Simulation summary

Calculations on LiAgHgSiSe4 [Pc] with DFT (PBEsol) yield a unit cell volume (16 atoms) of 390.4 Å³.

With r2SCAN meta-GGA, we obtain for LaZnGa3 [I-4m2] a cell volume of 198.1 Å³ and a number of atoms in the cell of 10.

Calculations on RbSiF5 [Pna21] with PBE0 yield a unit cell volume (28 atoms) of 420.3 Å³.

With r²SCAN+rVV10, we obtain for orthorhombic SeO2 (selenious anhydride) [Cccm, orthorhombic] a volume of the conventional unit cell (96 atoms) of 1664 Å³ and a volume per atom of 17.33 Å³.

Calculations on hexagonal ScZrSnC [P-6m2, hexagonal] with DFT (PBEsol) yield a cell volume V (8 atoms) of 141.1 Å³.

Calculations on GaS [R3m] with rev-vdW-DF2 yield a unit-cell volume (hexagonal axes) of 260.4 Å³ and a number of atoms in the cell of 12.

Calculations on hexagonal CaAs [P-62m, hexagonal] with DFT (PBE) yield a unit cell volume of 319.7 Å³ and a number of formula units Z of 6.

Calculations on monoclinic MoAl4 [Cm, monoclinic] with SevenNet-l3i5 (machine-learned potential) yield a unit cell volume (30 atoms) of 484.8 Å³.